Computed values

crystal & space group & theory & remark & result \\
\hline
tetragonal Fe2SrAs2 & I4/mmm, No. 139 & vdW-DF2 & in its own antiferromagnetic order & net moment per formula unit 0.00 μB \\
rhombohedral BaTeO3 & R3m, No. 160 & HSE06 & - & magnetic moment per formula unit 0.00 μB \\
trigonal PdMg2F6 & P-31m, No. 162 & r²SCAN & - & net magnetisation 0.00 μB per formula unit \\
rhombohedral Ni6CoMn & R-3m, No. 166 & PBEsol & another spin order may be lower & net magnetic moment 8.07 μB per formula unit \\
Cr3Ga & P4/mmm & r²SCAN & - & total magnetic moment 2.99 μB/formula unit \\
orthorhombic NbYO4 & Cmcm, No. 63 & r2SCAN+U & - & total magnetic moment per formula unit 0.00 μB \\
triclinic Ti2Fe4O9 & P1, No. 1 & r2SCAN+U & the magnetic order is undecided & total magnetic moment 8.00 μB/formula unit \\
orthorhombic Zn3TiSc2 & Cmmm, No. 65 & rev-vdW-DF2 & another spin order may be lower & magnetic moment 0.81 μB per formula unit \\
trigonal Sc3GeN2 & P-3m1, No. 164 & r²SCAN & - & total spin moment 0.00 μB/formula unit \\
orthorhombic CuAuNiCoN & Pmmm, No. 47 & HSE06 & another spin order may be lower & net moment 1.75 μB/formula unit \\
Heusler Ni2MnSb & - & PBEsol & - & net magnetisation per formula unit 3.83 Bohr magnetons \\
KCdAs & P4/nmm & r2SCAN+rVV10 & - & total magnetic moment 0.00 μB/formula unit \\
tetragonal TiAlPrBaO6 & P4mm, No. 99 & r²SCAN & 4f moments left out & total spin moment 0.00 μB/formula unit \\
Ni3Cu & Imm2 & HSE06 & - & magnetic moment 2.06 μB per formula unit \\
pyrochlore iridate Ir2Y2O7 & - & r²SCAN & - & net magnetisation 2.00 μB per formula unit \\
Li6O2(O2) & P2/m & r²SCAN & - & magnetic moment per formula unit 0.00 μB \\
orthorhombic RhCoMo2 & Pmmm, No. 47 & r²SCAN & - & magnetic moment per formula unit 0.00 μB \\
Na5Fe6Ge2As4 & Cm & r²SCAN & - & total spin moment 0.00 μB/formula unit \\
cubic Co11GeSi4 & Pm-3m, No. 221 & PBE & another spin order may be lower & net magnetic moment 12.14 μB/formula unit \\
monoclinic Al2Te2Se & Cc, No. 9 & r2SCAN+rVV10 & - & net moment per formula unit 0.00 μB \\
monoclinic HgAg2Se2 & P2_1/c, No. 14 & r2SCAN+rVV10 & - & magnetic moment 0.00 μB per formula unit \\
hexagonal AlFe2Tm & P6_3/mmc, No. 194 & r²SCAN & 4f moments left out & magnetic moment 0.00 μB/formula unit \\
orthorhombic Bi3YNa6 & Immm, No. 71 & r2SCAN+rVV10 & - & net magnetic moment 0.00 μB per formula unit \\
Cd2PCl & I-42d & r2SCAN+rVV10 & - & magnetic moment 0.00 μB per formula unit \\